{"formula": "Mg5GaSn", "sg": "C2/m", "xc": "r²SCAN", "cell volume (28 atoms) [Å³]": 603.1, "volume per atom [Å³]": 21.54}
{"formula": "YCrO4", "sg": "I41/amd, tetragonal", "xc": "HSE", "cell volume [Å³]": 314.4, "number of atoms in the cell": 24, "volume per atom [Å³]": 13.10}
{"formula": "SrHOCl", "sg": "C2/m, monoclinic", "xc": "HSE", "cell volume (16 atoms) [Å³]": 305.5}
{"formula": "PbVTeO6", "sg": "P-31c, trigonal", "xc": "r2SCAN+U", "cell volume (Z = 2) [Å³]": 249.3}
{"formula": "AuScO2", "sg": "R-3m, rhombohedral", "xc": "GGA-PBEsol", "cell volume (hexagonal axes, 12 atoms) [Å³]": 162.1}
{"formula": "Fr2NbBr6", "sg": "Fm-3m, cubic", "xc": "GGA-PBEsol", "cell volume (36 atoms) [Å³]": 1247, "volume per atom [Å³]": 34.64}
{"formula": "Al", "xc": "OFR2", "cell volume (4 atoms) [Å³]": 63.43}
{"formula": "BaLaCu2O5", "sg": "P4/mmm", "xc": "r²SCAN", "cell volume [Å³]": 118.5, "number of formula units Z": 1}